First-principles data

* zinc-blende CdS in No. 216, sulfur on the cadmium site (S_Cd): HSE (remark: further charges may be stable) zero phonon line (electron capture at charge +1) 1.19 eV, relaxation energy (electron capture at charge +1) 0.42 eV, mean phonon energy (electron capture at charge +1) 27 meV, classical barrier to nonradiative capture (electron capture at charge +1) 0.36 eV, emission peak if radiative (electron capture at charge +1) 0.77 eV, emission width at 300 K (electron capture at charge +1) 0.36 eV
* amorphous Si47Na28B25 oxide: r²SCAN+rVV10 (remark: a learned potential made the glass) harmonic heat capacity (500 K) 1.06 J/(g K), harmonic heat capacity (600 K) 1.13 J/(g K)
* ordered In0.2Ga0.8Sb(100) surface in No. 44, 6.6 Å film: r²SCAN mean distance to the nearest neighbour 2.670 Å, distance between the film's outermost nuclei 5.151 Å, shortest distance between two atoms 2.633 Å
* Al2BNP2 in No. 8, on the lattice of Ga2BNP2: HSE (remark: without LO-TO splitting) top optical phonon 857 cm⁻¹
* MnRh2Al in Fm-3m: GGA-PBEsol computed band gap 0.00 eV
* antifluorite K2Te, antimony incorporated on the tellurium sublattice (Sb_Te), in the growth that favours it most: r²SCAN+rVV10 with HSE06 band edges formation energy with Fermi level in mid gap 0.77 eV
* TiFe2O4 in No. 15: r²SCAN+U shifted to the HSE06 gap refractive index at long wavelengths 2.29, electronic permittivity 5.23, refractive index at 589 nm 2.59, birefringence at long wavelengths 0.191, birefringence at 589 nm 0.572, onset of direct absorption at 1 per μm 1.97 eV
* In2SiSe3 in No. 2: HSE computed least direct gap 0.95 eV, computed band gap with spin-orbit coupling 0.87 eV
* Be3Mg2Cs2F12(110) surface in No. 198: r²SCAN surface energy 0.78 J/m²
* Sb2F13 in No. 2: r²SCAN+rVV10 elastic constant (C24) -2.8 GPa, elastic constant (C25) -1.8 GPa, elastic constant (C26) 0.5 GPa, elastic constant (C34) 5.5 GPa, elastic constant (C35) -3.2 GPa, elastic constant (C36) -3.0 GPa
* Sn2Pt2TaSc in No. 31: r²SCAN shifted to the HSE06 gap refractive index at 589 nm (along a) 5.44, refractive index at 589 nm (along b) 5.91, refractive index at 589 nm (along c) 5.48
* MgSc2Co in P4/mmm: mBEEF density of states within about 0.2 eV of the Fermi level 0.351 states/eV per atom, mean Fermi velocity 4.475 10⁵ m/s, spin polarisation near the Fermi level 79.74 %, largest spin moment on one atom 1.484 μB
* Ga3Fe4Ti in No. 47: r²SCAN log moment slope with log volume 0.94, hydrostatic bulk modulus 128 GPa
* R-3m Sb(0001) on Fm-3m ScSe(100): r²SCAN+rVV10 work of separation 0.76 J/m², shortest distance across 3.02 Å, contact potential 1.36 eV
* La2CaB10O19 in No. 5, electrons in the conduction band: r²SCAN + SOC (remark: The electrons are so heavy that they may hop rather than move in bands, which the calculation assumes) Seebeck coefficient at 300 K (doping 1e+18 per cm³) -851 μV/K, Seebeck coefficient at 300 K (doping 1e+19 per cm³) -653 μV/K, Seebeck coefficient at 300 K (doping 1e+20 per cm³) -454 μV/K, Seebeck coefficient at 300 K (doping 1e+21 per cm³) -256 μV/K
* CdSO3-II in No. 14: HSE computed band gap 4.96 eV